{"formula": "HfO2", "sg": "Pca21", "case": "interstitial C", "xc": "HSE06 hybrid DFT", "remark": "further charges may be stable", "ZPL (h⁺ capture at q = +1) [eV]": 3.25, "relaxation energy E_rel (hole capture, initial charge +1) [eV]": 1.74, "mean phonon energy of the q → q + 1 hole-capture transition with q = +1 [meV]": 85, "Huang–Rhys factor S (lower bound, hole capture, q = +1)": 20.6, "classical barrier ΔEb for non-radiative hole capture in the +1 charge state [eV]": 0.32, "PL band maximum ħω_max for radiative capture of a VBM hole in charge state +1 [eV]": 1.50}
{"formula": "HfAsP", "sg": "#129", "xc": "PET-MAD-S 1.6 (machine-learned potential)", "lowest q = 0 optical phonon frequency ν_opt (minus sign if imaginary) [cm-1]": 74.17}
{"formula": "Ag4CuCl5", "sg": "R3m", "xc": "r2SCAN+rVV10", "hole effective mass in the ab plane [m₀]": 2.1}
{"formula": "lanthanum platinum oxide La6PtO12", "sg": "#148", "xc": "r2SCAN meta-GGA", "n(La 5d) per atom summed over filled states": 1.1, "DOS-weighted average of E − E_VBM over occupied La 5d states [eV]": -2.12, "n(La 4f) per atom summed over filled states": 0.2, "DOS-weighted average of E − E_VBM over occupied La 4f states [eV]": -1.22, "n(Pt 5d) per atom summed over filled states": 7.1, "DOS-weighted average of E − E_VBM over occupied Pt 5d states [eV]": -4.85}
{"formula": "CuNbF6", "sg": "Fm-3m", "xc": "r2SCAN + spin-orbit coupling", "remark": "The undoped crystal's own electrons and holes change the coefficient by 10 μV/K or more up to 10¹⁹ per cm³ at 600 K and up to 10²⁰ at 900 K, and the second set's often at heavier doping and lower temperature too. Those values hang on the gap, and on giving electrons and holes the same relaxation time. r2SCAN usually makes a gap too narrow. HSE06 gives these bands a gap of 1.89 eV", "intrinsic Seebeck coefficient at 300 K with DOS scattering [μV/K]": 314, "intrinsic Seebeck coefficient at 600 K with DOS scattering [μV/K]": 414, "intrinsic Seebeck coefficient at 900 K with DOS scattering [μV/K]": 336}
{"formula": "Ba/SiGe(001) Schottky contact", "xc": "r2SCAN meta-GGA", "γ_int [J/m^2]": -0.77}
{"formula": "FrAlS3", "sg": "P21/c", "xc": "r2SCAN+rVV10", "E above hull [meV atom⁻¹]": 19, "volumetric mass density [g/cm³]": 4.00, "formation energy per atom including spin-orbit coupling [eV/atom]": -1.206}
{"formula": "magnesium yttrium nitride MgY3N", "sg": "#221", "xc": "optB86b-vdW", "remark": "without LO-TO splitting", "highest optical phonon frequency at Γ [cm-1]": 346}